Computed values

| compound | symmetry | functional | result |
|---|---|---|---|
| rhombohedral Pt4Cu3 | No. 146 | DFT (PBEsol) | unit cell volume (hexagonal axes, Z = 3) 285.9 Å³; volume per atom 13.61 Å³ |
| monoclinic Nb6W | No. 12 | HSE06 hybrid DFT | unit cell volume (14 atoms) 244.7 Å³ |
| NaGeClF2 | P21/m | r2SCAN+rVV10 | unit cell volume (Z = 2) 183.4 Å³ |
| monoclinic Cd2Zn2STe3 | No. 8 | DFT (PBEsol) | cell volume (16 atoms) 459.3 Å³ |
| hexagonal ZrMoSi | No. 189 | DFT (PBEsol) | unit cell volume 148.0 Å³; number of atoms in the cell 9 |
| orthorhombic Ti6CrCo5 | No. 65 | MACE-MPA-0 (machine-learned potential) | cell volume (24 atoms) 317.8 Å³ |
| KF | Fm-3m | DFT (PBEsol) | cell volume V (Z = 4) 149.4 Å³ |
| monoclinic Mg2AgGaSeO3 | No. 8 | HSE06 hybrid DFT | unit cell volume (16 atoms) 239.7 Å³ |
| monoclinic MnFeF6 | No. 5 | r2SCAN+U | unit cell volume 403.5 Å³; number of formula units Z 4 |
| monoclinic LiSO3F (lithium fluorosulfonate) | No. 12 | r2SCAN+rVV10 | cell volume 292.3 Å³; number of atoms in the cell 24 |
| monoclinic Y2ZnPtO6 | No. 12 | DFT (PBEsol) | unit cell volume (Z = 2) 234.7 Å³ |
| monoclinic MgCd2Se2Te | No. 8 | DFT (PBEsol) | cell volume V (12 atoms) 355.4 Å³ |